Computed values

Q: What does r2SCAN give for Ba4Sr2Y3Sb3O18 (P1)?
A: The unit cell volume (30 atoms) is 441.3 Å³.

Task: estimate the r2SCAN+D3 result for hexagonal vanadium diboride.
Answer: unit cell volume (Z = 1) 22.92 Å³

Q: What does PBE+U give for orthorhombic La1 Ni2 O6 Y1 (Pmc2₁)?
A: The unit cell volume is 228.8 Å³ and the number of atoms in the cell is 20.

Task: estimate the SevenNet-l3i5 (machine-learned potential) result for tetragonal Ba2 Nb1 Se6 Sn1 (P4/mmm).
Answer: unit cell volume (Z = 1) 299.2 Å³

Task: estimate the LDA result for monoclinic Mo1 Se1 Te1 (Cm).
Answer: unit cell volume 404.8 Å³ and number of formula units Z 6

Q: What does PBEsol give for monoclinic Al1 Ga1 S2 Te1 (Cc)?
A: The unit cell volume (20 atoms) is 500.1 Å³ and the volume per atom is 25.00 Å³.

Task: estimate the MS-B86bl result for hexagonal C1 Nb1 Sn1 V1 (P6̄m2).
Answer: unit cell volume 116.4 Å³, number of atoms in the cell 8 and volume per atom 14.55 Å³

Q: What does LAK give for B2 ScIr?
A: The unit cell volume is 34.23 Å³ and the number of formula units Z is 1.

Q: What does SevenNet-l3i5 (machine-learned potential) give for Ge5SSe2Te2 (P1)?
A: The unit cell volume is 512.9 Å³ and the number of formula units Z is 2.

Q: What does PBE give for B2 ScRu?
A: The unit cell volume (Z = 1) is 33.11 Å³.

Task: estimate the HSE06 result for rhombohedral Ga5 N3 P1 Sb1 (R3m).
Answer: unit cell volume (hexagonal axes) 488.3 Å³, number of atoms in the cell 30 and volume per atom 16.28 Å³

Q: What does PBEsol give for tetragonal Hg1 Mg1 Te4 Zn2 (I4̄)?
A: The unit cell volume is 490.7 Å³ and the number of atoms in the cell is 16.

Task: estimate the OFR2 result for cubic O1 Y3 Zr1 (Pm3̄m).
Answer: unit cell volume 110.8 Å³, number of atoms in the cell 5 and volume per atom 22.16 Å³

Q: What does OFR2 give for orthorhombic Ca2 Ir1 Si1 (Amm2)?
A: The unit cell volume (8 atoms) is 188.6 Å³.

Task: estimate the r2SCAN+rVV10 result for hexagonal Bi5 K1 Ti3 (P6/mmm).
Answer: unit cell volume (9 atoms) 261.6 Å³ and volume per atom 29.07 Å³

Task: estimate the PBEsol result for delta-tungsten mononitride.
Answer: unit cell volume 20.20 Å³, number of formula units Z 1 and volume per atom 10.10 Å³

Task: estimate the r2SCAN result for anti-NiAs-type niobium mononitride.
Answer: unit cell volume (Z = 2) 43.34 Å³

Q: What does r2SCAN give for cubic Mn1 Ta1 (Pm3̄m)?
A: The unit cell volume is 28.23 Å³ and the number of atoms in the cell is 2.

Q: What does PET-OMat-S (machine-learned potential) give for ScNiSn (F-43m)?
A: The unit cell volume is 234.7 Å³ and the number of atoms in the cell is 12.

Q: What does PET-OMat-S (machine-learned potential) give for Ni5Li4Ga (P4/m)?
A: The unit cell volume is 111.8 Å³ and the number of atoms in the cell is 10.

Q: What does PBEsol give for Pt2SnSiS2 (P21)?
A: The unit cell volume (12 atoms) is 210.5 Å³.

Q: What does LDA give for FrGaTe2 (P63/mmc)?
A: The unit cell volume (8 atoms) is 261.2 Å³.

Task: estimate the WC result for MgGa2GeO6 (R3).
Answer: unit cell volume (hexagonal axes) 297.9 Å³ and number of formula units Z 3

Q: What does SOGGA give for tetragonal As1 Cu1 In2 Se2 (I4̄m2)?
A: The unit cell volume (12 atoms) is 302.2 Å³.